- Sc2Se3 (space group Fddd, no. 70), substitutional Zr impurity at the Sc site (Zr_Sc), at (x, y, z) = (0.12, 0.12, 0.04), Wyckoff 16g: r2SCAN with HSE06 band edges (remark: further charges may be stable) (+1/0) charge transition level above the VBM 1.44 eV, (+1/0) charge transition level below the CBM 0.02 eV
- CaTa2O(P4O13)(P2O7) (space group C2/m, no. 12), substitutional Li impurity at the Ca site (Li_Ca): r2SCAN with HSE06 band edges (remark: further charges may be stable) (0/-1) charge transition level above the VBM 2.02 eV, (0/-1) charge transition level below the CBM 2.79 eV
- Sc2Mo3O12 (space group Pbcn, no. 60), H in an interstitial position (H_i): HSE06 hybrid DFT (+1/0) charge transition level above the VBM 4.10 eV, (+1/0) charge transition level below the CBM 1.04 eV
- L-Mg2NF, native Mg interstitial (Mg_i): HSE06 hybrid DFT (remark: further charges may be stable) (+2/0) charge transition level above the VBM 3.25 eV, (+2/0) charge transition level below the CBM 0.35 eV